crystal; space group; theory; remark; total magnetization per formula unit [μ_B]
EuGeKS4; P21; DFT-PBEsol; -; 6.04
Co4FeNi; P3m1; DFT-HSE06; "doubtful: the run may have ended in a false, metastable or unconverged electronic or spin state; another spin order may be lower"; 11.27
CN2Re7; P-6m2; DFT-r2SCAN; -; 0.00
C4CaMg3O12; R32; DFT-r2SCAN; -; 0.00
Ca2H3Br; P-3m1; DFT-r2SCAN; -; 0.00
NF3; R3m; DFT-r2SCAN; -; 0.00
Te8Y6Zr; P-1; DFT-r2SCAN; the magnetic order is undecided; 0.72
Bi3O7Sb; P-1; DFT-HSE06; -; 0.00
Ta2NiSe7; C2/m; r2SCAN+rVV10; -; 0.00
elpasolite BiCs2F6Na; Fm-3m; DFT-HSE06; -; 0.00
Na2S3ScSeY; R3m; DFT-r2SCAN; -; 0.00
OsSbTe; P21; r2SCAN+rVV10; -; 0.00
Ni3O5Sn; Pca21; r2SCAN+U+rVV10; -; 0.00
Se3Ta2; P21/m; r2SCAN+rVV10; -; 0.00
MoS2Se2V; Cm; rev-vdW-DF2; another spin order may be lower; 0.78
CaNa4P2; R-3m; r2SCAN+rVV10; -; 0.00